Simulation summary

formula & symmetry & method & result \\
\hline
Ag$_6$S$_2$F & #12 & r2SCAN & Im ε$_{inter}$ at ħω = 3 eV 8.1; Im ε$_{inter}$ at ħω = 5 eV 6.2 \\
TaNi$_5$Zn$_4$ & #123 & r2SCAN & Im ε$_{inter}$ at ħω = 3 eV 9.1; Im ε$_{inter}$ at ħω = 5 eV 8.9 \\
La$_3$Pd$_8$Ga$_3$ & #12 & r2SCAN & Im ε$_{inter}$ at ħω = 0.5 eV 79; Im ε$_{inter}$ at ħω = 0.75 eV 55; Im ε$_{inter}$ at ħω = 1 eV 44; Im ε$_{inter}$ at ħω = 1.25 eV 31; Im ε$_{inter}$ at ħω = 1.5 eV 22; Im ε$_{inter}$ at ħω = 2 eV 16 \\
Ca$_2$Zn$_2$In$_3$ & #63 & r2SCAN & Im ε$_{inter}$ at ħω = 0.5 eV 76; Im ε$_{inter}$ at ħω = 0.75 eV 45; Im ε$_{inter}$ at ħω = 1 eV 25; Im ε$_{inter}$ at ħω = 1.25 eV 20; Im ε$_{inter}$ at ħω = 1.5 eV 25; Im ε$_{inter}$ at ħω = 2 eV 24 \\
SrCaSn6 & P-6m2 & r2SCAN & Im ε$_{inter}$ at ħω = 0.5 eV 69; Im ε$_{inter}$ at ħω = 0.75 eV 56; Im ε$_{inter}$ at ħω = 1 eV 35; Im ε$_{inter}$ at ħω = 1.25 eV 31; Im ε$_{inter}$ at ħω = 1.5 eV 42; Im ε$_{inter}$ at ħω = 2 eV 25 \\
Ca$_4$YS$_5$ & #139 & r2SCAN & Im ε$_{inter}$ at ħω = 0.5 eV 0.02; Im ε$_{inter}$ at ħω = 0.75 eV 9.0; Im ε$_{inter}$ at ħω = 1 eV 5.5; Im ε$_{inter}$ at ħω = 1.25 eV 1.8; Im ε$_{inter}$ at ħω = 1.5 eV 1.0; Im ε$_{inter}$ at ħω = 2 eV 0.35 \\
BaRh$_6$B$_4$ & #191 & r2SCAN & Im ε$_{inter}$ at ħω = 0.5 eV 13; Im ε$_{inter}$ at ħω = 0.75 eV 15; Im ε$_{inter}$ at ħω = 1 eV 18; Im ε$_{inter}$ at ħω = 1.25 eV 22; Im ε$_{inter}$ at ħω = 1.5 eV 25; Im ε$_{inter}$ at ħω = 2 eV 16 \\
Cu$_6$Zn$_3$Ga$_2$ & #12 & r2SCAN & Im ε$_{inter}$ at ħω = 3 eV 13; Im ε$_{inter}$ at ħω = 5 eV 6.1 \\
Y$_2$Rh$_2$Sn & #15 & r2SCAN & Im ε$_{inter}$ at ħω = 0.5 eV 58; Im ε$_{inter}$ at ħω = 0.75 eV 46; Im ε$_{inter}$ at ħω = 1 eV 31; Im ε$_{inter}$ at ħω = 1.25 eV 25; Im ε$_{inter}$ at ħω = 1.5 eV 23; Im ε$_{inter}$ at ħω = 2 eV 17 \\
LaRuRhSi$_2$ & #119 & r2SCAN & Im ε$_{inter}$ at ħω = 0.5 eV 21; Im ε$_{inter}$ at ħω = 0.75 eV 26; Im ε$_{inter}$ at ħω = 1 eV 22; Im ε$_{inter}$ at ħω = 1.25 eV 15; Im ε$_{inter}$ at ħω = 1.5 eV 15; Im ε$_{inter}$ at ħω = 2 eV 17 \\
CaAu10Ga2 & Fmmm & r2SCAN & Im ε$_{inter}$ at ħω = 3 eV 7.0; Im ε$_{inter}$ at ħω = 5 eV 5.1 \\
WCrSi$_4$ & #123 & r2SCAN & Im ε$_{inter}$ at ħω = 0.5 eV 2.7; Im ε$_{inter}$ at ħω = 0.75 eV 2.0; Im ε$_{inter}$ at ħω = 1 eV 5.2; Im ε$_{inter}$ at ħω = 1.25 eV 8.6; Im ε$_{inter}$ at ħω = 1.5 eV 8.8; Im ε$_{inter}$ at ħω = 2 eV 9.5 \\
Sc2MgAu4In & R-3m & r2SCAN & Im ε$_{inter}$ at ħω = 3 eV 11; Im ε$_{inter}$ at ħω = 5 eV 8.0 \\
MgZrPd$_2$Bi$_2$ & #122 & r2SCAN & Im ε$_{inter}$ at ħω = 3 eV 19; Im ε$_{inter}$ at ħω = 5 eV 9.9 \\
SrAu2GaGe & P4/nmm & r2SCAN & Im ε$_{inter}$ at ħω = 0.5 eV 45; Im ε$_{inter}$ at ħω = 0.75 eV 35; Im ε$_{inter}$ at ħω = 1 eV 25; Im ε$_{inter}$ at ħω = 1.25 eV 19; Im ε$_{inter}$ at ħω = 1.5 eV 14; Im ε$_{inter}$ at ħω = 2 eV 18 \\
NiIrIn$_2$ & #123 & r2SCAN & Im ε$_{inter}$ at ħω = 0.5 eV 74; Im ε$_{inter}$ at ħω = 0.75 eV 28; Im ε$_{inter}$ at ħω = 1 eV 25; Im ε$_{inter}$ at ħω = 1.25 eV 26; Im ε$_{inter}$ at ħω = 1.5 eV 13; Im ε$_{inter}$ at ħω = 2 eV 11 \\